Simulation summary

compound  functional  remark  vibrational entropy at 300 K [k_B per atom]  energy of zero-point motion [meV atom⁻¹]
glassy Hf–Al–O (18.5 at.% Hf, 17.8 at.% Al and 63.7 at.% O)  r2SCAN+rVV10  a learned potential made the glass  2.03  78.0
amorphous In60Sn30Zn10 oxide  r2SCAN+rVV10  a learned potential made the glass  2.62  62.5
Co–B–P metallic glass (81 at.% Co, 10 at.% B and 9 at.% P)  DFT-r2SCAN  a learned potential made the glass  3.22  44.3
glassy Al–Si–O–N (19.8 at.% Al, 19.1 at.% Si, 47.7 at.% O and 13.4 at.% N)  r2SCAN+rVV10  a learned potential made the glass  1.54  99.5
amorphous Ga22Se78  r2SCAN+rVV10  a learned potential made the glass  4.98  26.3
amorphous Si55B45 oxynitride with 50% N  r2SCAN+rVV10  a learned potential made the glass; the cells have voids  1.29  121
glassy Hf–La–Si–O (20 at.% Hf, 7.3 at.% La, 7.3 at.% Si and 65.5 at.% O)  r2SCAN+rVV10  a learned potential made the glass  2.41  72.0
amorphous Sn57In43 oxide  r2SCAN+rVV10  a learned potential made the glass  2.51  65.4
glassy Y–Zr–Lu–Ti–O (19 at.% Y, 10.8 at.% Zr, 4.5 at.% Lu, 3 at.% Ti and 62.8 at.% O)  r2SCAN+rVV10  a learned potential made the glass  2.47  63.0
melt-quenched amorphous CoWB (atomic ratio Co:W:B = 62:5:33)  DFT-r2SCAN  a learned potential made the glass  2.66  57.8
glassy Si–Na–P–B–O (19.1 at.% Si, 7.4 at.% Na, 5.9 at.% P, 4.4 at.% B and 63.2 at.% O)  r2SCAN+rVV10  a learned potential made the glass  1.88  101
glassy Zn–Mg–Hf–In–O (20.6 at.% Zn, 12.5 at.% Mg, 9.4 at.% Hf, 2.2 at.% In and 55.3 at.% O)  r2SCAN+rVV10  a learned potential made the glass  2.55  63.3
glassy Sb$_3$S$_2$  r2SCAN+rVV10  a learned potential made the glass  4.93  26.9
glassy GeSiTeSe (atomic ratio Ge:Si:Te:Se = 44:21:23:12)  r2SCAN+rVV10  a learned potential made the glass  4.37  32.9
glassy SiC$_{0.562}$ (density 2.368 g/cm³)  r2SCAN+rVV10  a learned potential made the glass  1.62  86.8
amorphous Al60Si40 oxide  r2SCAN+rVV10  a learned potential made the glass  1.62  97.0
glassy Ti–Al–O (19.2 at.% Ti, 17 at.% Al and 63.8 at.% O)  r2SCAN+rVV10  a learned potential made the glass  1.82  82.2
glassy Si–B–O–N (31.7 at.% Si, 7.9 at.% B, 30.2 at.% O and 30.2 at.% N)  r2SCAN+rVV10  a learned potential made the glass  1.35  113
melt-quenched amorphous WTaSi (atomic ratio W:Ta:Si = 68:21:11)  DFT-r2SCAN  a learned potential made the glass  4.35  29.2
glassy Si–B–O–N (30.6 at.% Si, 8.1 at.% B, 36.7 at.% O and 24.5 at.% N)  r2SCAN+rVV10  a learned potential made the glass  1.40  113
amorphous Sb23Se77  r2SCAN+rVV10  a learned potential made the glass  5.40  22.5
amorphous W79Ta21  DFT-r2SCAN  a learned potential made the glass; some cells are partly ordered  4.65  24.9
melt-quenched amorphous MnCoBP (atomic ratio Mn:Co:B:P = 35:31:20:14)  DFT-r2SCAN  a learned potential made the glass  2.92  51.2
glassy In–Sn–Zn–O (15 at.% In, 13.8 at.% Sn, 10.6 at.% Zn and 60.6 at.% O)  r2SCAN+rVV10  a learned potential made the glass  2.61  62.7